Computed values

When MgZrRh in P4/nmm is calculated with DFT-r2SCAN, the bulk elastic modulus is 91 GPa.
When La₂IrPd₃Al₄ in P4̄m2 is calculated with DFT-r2SCAN, the bulk elastic modulus is 110 GPa.
We ran DFT-r2SCAN on ZrTaIr₂ in Amm2 and found that its bulk elastic modulus is 236 GPa.
We ran DFT-r2SCAN on LaFeGa in C2/m and found that its bulk elastic modulus is 56 GPa.
We ran DFT-r2SCAN on Cu₂Cr₃TiS₈ in R3̄m and found that its bulk elastic modulus is 96 GPa.
We ran DFT-PBEsol on TiAg₂In in F4̄3m and found that its bulk elastic modulus is 114 GPa.
We ran DFT-r2SCAN on Li₂Al₂TiSi₃O₁₂ in P2₁ and found that its bulk elastic modulus is 53 GPa.
When Rh4Zn5Ge in C2/m is calculated with DFT-r2SCAN, the bulk elastic modulus is 170 GPa.
When Ca2B2O5 in P21/c is calculated with DFT-r2SCAN, the bulk elastic modulus is 92 GPa.
We ran PET-OMat-S (machine-learned potential) on NbCo₃C₄ in Pm3̄m and found that its bulk elastic modulus is 256 GPa.
We ran r²SCAN+U on Rb₂Fe₂TiMo₆O₂₄ in P1̄ and found that its bulk elastic modulus is 29 GPa.
We ran HSE06+D3(BJ) on In₄Sb₂S₃ in P3̄m1 and found that its bulk elastic modulus is 51 GPa.
When AgZn₂Al in R3m is calculated with DFT-r2SCAN, the bulk elastic modulus is 95 GPa.
We ran DFT-PBEsol on disilver selenide in Cmcm and found that its bulk elastic modulus is 29 GPa.
When HfRh4Zn2Ga in P4/mmm is calculated with DFT-r2SCAN, the bulk elastic modulus is 203 GPa.
We ran DFT-r2SCAN on Ca₂LaIrO₆ in P2₁/c and found that its bulk elastic modulus is 128 GPa.
We ran DFT-HSE06 on Sr₂N₂H in C2/c and found that its bulk elastic modulus is 41 GPa.
We ran DFT-r2SCAN on ScMgNiPd in F-43m and found that its bulk elastic modulus is 109 GPa.
We ran r²SCAN+U on Cu₂AlO₄ in P2/m and found that its bulk elastic modulus is 66 GPa.
When PbSn₃O₈ in Immm is calculated with DFT-r2SCAN, the bulk elastic modulus is 190 GPa.
When MnFeAuC in P2/m is calculated with PET-OMat-S (machine-learned potential), the bulk elastic modulus is 171 GPa.
When Ti2Re2S7Te in Pm is calculated with r²SCAN+D3(BJ), the bulk elastic modulus is 51 GPa.
We ran DFT-PBEsol on CsAgO₂ in Pmmm and found that its bulk elastic modulus is 46 GPa.
When La₂PtZn₃ in Pmm2 is calculated with DFT-r2SCAN, the bulk elastic modulus is 70 GPa.
When NaTl₂InF₆ in Fm3̄m is calculated with DFT-r2SCAN, the bulk elastic modulus is 49 GPa.
When KRuF6 in R-3m is calculated with DFT-r2SCAN, the bulk elastic modulus is 22 GPa.
When Y₃CrAl₃Sn₂ in P6̄2m is calculated with DFT-r2SCAN, the bulk elastic modulus is 76 GPa.
When SrAl₂Te₂Se₂ in Cccm is calculated with r²SCAN+rVV10, the bulk elastic modulus is 32 GPa.
When CoAsO₄ in C2/m is calculated with rev-vdW-DF2, the bulk elastic modulus is 79 GPa.
When Co₂AsTe₂ in P6₃/mmc is calculated with r²SCAN+rVV10, the bulk elastic modulus is 58 GPa.
We ran DFT-r2SCAN on Y₂ScSnC in P4/mmm and found that its bulk elastic modulus is 92 GPa.
When Cd₂Hg₂SSe₃ in P3m1 is calculated with DFT-PBEsol, the bulk elastic modulus is 53 GPa.